HfScRh2Cu2Si4 (No. 21) by PET-MAD-S 1.6 (machine-learned potential) → unit cell volume 293.5 Å³, number of atoms in the cell 20
Rh4Fe (No. 166) by PET-OMat-S (machine-learned potential) → conventional cell volume (hexagonal axes, 15 atoms) 205.4 Å³
PdAgC2 (No. 166) by TM → unit cell volume (hexagonal axes, Z = 3) 148.6 Å³, volume per atom 12.38 Å³
Al2B3N5 (No. 160) by PBEsol → unit-cell volume (hexagonal axes) 230.2 Å³, number of atoms in the cell 30
Hg6SSe3Te2 (No. 156) by r2SCAN → unit cell volume 372.4 Å³, number of formula units Z 1
GaInNAs (No. 31) by r2SCAN → unit-cell volume 149.9 Å³, number of formula units Z 2
Na3Sn4S8 (No. 10) by r²SCAN+rVV10 → cell volume 691.5 Å³, number of atoms in the cell 30
InAl5SbAs5 (No. 25) by r2SCAN → unit cell volume (Z = 1) 296.6 Å³
Mg4Pd5Zn (No. 123) by r2SCAN → unit cell volume (10 atoms) 153.1 Å³
Ba6InAu (No. 139) by r2SCAN → unit cell volume 807.3 Å³, number of atoms in the cell 16
TlCrO2 (No. 166) by PBEsol → unit-cell volume (hexagonal axes, 12 atoms) 164.4 Å³
CuGe2P3 (No. 44) by r²SCAN+rVV10 → cell volume (Z = 2) 227.4 Å³
YCu2Br6 (No. 15) by r²SCAN+U+rVV10 → unit cell volume (36 atoms) 1051 Å³
Hf2W3N5 (I4/mmm) by PBEsol → cell volume V (Z = 2) 212.0 Å³
LaInO3 (No. 12) by r2SCAN → cell volume (Z = 4) 339.0 Å³
antifluorite K2S by r²SCAN0 → cell volume V 404.6 Å³, number of formula units Z 4
LuOAt (No. 12) by r²SCAN+D4 → volume of the conventional unit cell (24 atoms) 622.6 Å³
TaS2 (R-3m) by rev-vdW-DF2 → volume of the unit cell (hexagonal axes) 345.5 Å³, number of formula units Z 6, volume per atom 19.19 Å³
TbNbO4 (No. 44) by r2SCAN → unit-cell volume 265.6 Å³, number of formula units Z 2
pyrite CoS2 by r2SCAN → volume of the unit cell (Z = 4) 168.5 Å³
Ta3Nb2Au (No. 123) by r²SCAN+SOC → cell volume 107.0 Å³, number of formula units Z 1, volume per atom 17.84 Å³
Dy2Co2Cd (Pbam) by PBE → unit cell volume (10 atoms) 198.1 Å³, volume per atom 19.81 Å³
MgPd5Se (No. 123) by r2SCAN → unit cell volume 111.9 Å³, number of formula units Z 1
Fe3Rh2Ge (No. 227) by PBE → volume of the unit cell (96 atoms) 1381 Å³